{"compound": "Nb2Te3", "space_group": "C2/m", "method": "r²SCAN", "remark": "doubtful: it relaxed to a cell whose proportions differ from the given one's by over 8%", "cell volume V [Å³]": 538.9, "number of atoms in the cell": 20}
{"compound": "Na2PbBr4", "space_group": "C2/m", "method": "HSE", "unit cell volume [Å³]": 472.1, "number of formula units Z": 2}
{"compound": "Sc6In3PN2", "space_group": "C2/m", "method": "PET-OMat-S (machine-learned potential)", "unit cell volume (Z = 2) [Å³]": 453.7}
{"compound": "Cu2Ni", "space_group": "P-3m1", "method": "r²SCAN", "cell volume [Å³]": 33.16, "number of formula units Z": 1, "volume per atom [Å³]": 11.05}
{"compound": "GeSb2Te4", "space_group": "I-4m2", "method": "MACE-MPA-0 (machine-learned potential)", "volume of the unit cell (14 atoms) [Å³]": 449.2}
{"compound": "Ga4As3N", "space_group": "P-43m", "method": "r²SCAN", "volume of the unit cell [Å³]": 155.2, "number of atoms in the cell": 8}
{"compound": "Y2AuSn2", "space_group": "C2/m", "method": "r²SCAN", "volume of the unit cell (20 atoms) [Å³]": 499.4}
{"compound": "LaYSe3", "space_group": "Fdd2", "method": "SOGGA11", "volume of the unit cell [Å³]": 2677, "number of atoms in the cell": 80}
{"compound": "Ta3TiP4", "space_group": "C2", "method": "r²SCAN", "cell volume (Z = 2) [Å³]": 251.1, "volume per atom [Å³]": 15.70}
{"compound": "Y2FeAl6", "space_group": "Fm-3m", "method": "GGA-PBEsol", "cell volume (Z = 4) [Å³]": 641.6}
{"compound": "MnRuBr6", "space_group": "C2/m", "method": "rev-vdW-DF2", "volume of the unit cell [Å³]": 418.5, "number of formula units Z": 2, "volume per atom [Å³]": 26.16}
{"compound": "Hf6Zr3O", "space_group": "Cmc21", "method": "r²SCAN", "unit cell volume (Z = 4) [Å³]": 827.6, "volume per atom [Å³]": 20.69}
{"compound": "ZnInF6", "space_group": "R-3", "method": "HSE", "cell volume V (hexagonal axes) [Å³]": 367.2, "number of atoms in the cell": 24}
{"compound": "Zn2C", "space_group": "P63/mmc", "method": "HSE", "conventional cell volume [Å³]": 89.62, "number of atoms in the cell": 6, "volume per atom [Å³]": 14.94}
{"compound": "Cs3AuI2", "space_group": "I4/mmm", "method": "HSE", "cell volume V (12 atoms) [Å³]": 690.5, "volume per atom [Å³]": 57.54}
{"compound": "Ag4Ba2SrCaBi4", "space_group": "C2/m", "method": "GGA-PBEsol", "unit cell volume (24 atoms) [Å³]": 706.6}